{"compound": "SnCo3Mn2", "space_group": "Cmmm", "method": "PBEsol", "remark": "another spin order may be lower", "magnetic moment per formula unit [μB]": 9.01}
{"compound": "Pt6Co5Mo", "space_group": "Immm", "method": "r²SCAN", "remark": "doubtful; another spin order may be lower", "magnetic moment per formula unit [μB]": 10.23}
{"compound": "InCuSiSe4", "space_group": "I-4", "method": "r²SCAN", "magnetic moment per formula unit [μB]": 0.00}
{"compound": "KNaTiO3", "space_group": "C2/c", "method": "HSE06", "magnetic moment per formula unit [μB]": 0.00}